First-principles data

Crystal & Symmetry & Method & Result \\
\hline
trigonal calcium aluminum iridium oxide (CaAlIrO6) & P-31c & HSE06 & maximum absolute local magnetic moment on Ir (atomic-sphere integration) 0.84 μ_B; maximum absolute local magnetic moment on O (atomic-sphere integration) 0.23 μ_B \\
Mg3VI8 & R-3m & HSE06 & maximum absolute local magnetic moment on V (atomic-sphere integration) 2.70 μ_B \\